Formula, Space group, Method, Unit cell volume [Å³], Number of formula units Z
W3SiN6, #187, DFT (r2SCAN), 895.2, 8